DFT results

Ge8S4TeSe3 (Cm) was studied in DFT (LDA), where its cell volume equals 673.6 Å³ and its number of formula units Z equals 2.

β-cristobalite SiO2 (I-42d) was studied in DFT-r2SCAN, where its cell volume V equals 180.4 Å³ and its number of formula units Z equals 4.

NaRb3H4 (Fmm2) was studied in DFT-r2SCAN, where its unit-cell volume equals 1554 Å³, its number of atoms in the cell equals 64 and its volume per atom equals 24.28 Å³.

Within DFT-r2SCAN, trigonal CsNb6O5(BO3)2 (P-3m1) is found to have a unit cell volume of 293.8 Å³ and a number of atoms in the cell of 20.

Within DFT-PBEsol, trigonal Cu6Ru6Nb3Ir (P3m1) is found to have a unit-cell volume of 216.5 Å³ and a number of atoms in the cell of 16.

Within DFT-PBE, NaAgO (F-43m) is found to have a unit cell volume (12 atoms) of 185.1 Å³ and a volume per atom of 15.43 Å³.

KNaHgO2 (P4/nmm) was studied in DFT-r2SCAN, where its unit-cell volume equals 211.1 Å³ and its number of atoms in the cell equals 10.

orthorhombic GeSi4 (Imma) was studied in PET-OMAD-S (machine-learned potential), where its volume of the conventional unit cell equals 410.2 Å³ and its number of formula units Z equals 4.

Within DFT-PBEsol, MoRuSi (F-43m) is found to have a cell volume of 190.4 Å³ and a number of atoms in the cell of 12.

Within r²SCAN+rVV10, monoclinic DyAg(C2O4)(SO4)·H2O (C2/m) is found to have a volume of the conventional unit cell (Z = 4) of 746.2 Å³ and a volume per atom of 11.66 Å³.

Within DFT-r2SCAN, MgCdZn2Te4 (P-42m) is found to have a cell volume V of 251.6 Å³, a number of formula units Z of 1 and a volume per atom of 31.45 Å³.

monoclinic C8H4Cl2CuN2S4 (C2/m) was studied in r²SCAN+rVV10, where its unit cell volume equals 1172 Å³ and its number of atoms in the cell equals 84.